Calculated properties

According to r2SCAN meta-GGA, LaYRu2Zn (Imm2) (remark: metallic, and in good metals electrons carry most of the heat) has a bulk over shear modulus of 3.46, a longitudinal sound speed of 4.18 km/s, a transverse sound speed of 1.91 km/s, a mean sound speed of 2.15 km/s, a Debye temperature of 233 K and a minimum lattice thermal conductivity of 0.59 W/(m K).